Calculated properties

Compound	Space group	Functional	Result
B20 PtAl	-	PET-OMAD-S (machine-learned potential)	cell volume V 115.2 Å³; number of atoms in the cell 8
PdPtSe2S2	P-1	rev-vdW-DF2	unit cell volume 253.5 Å³; number of formula units Z 2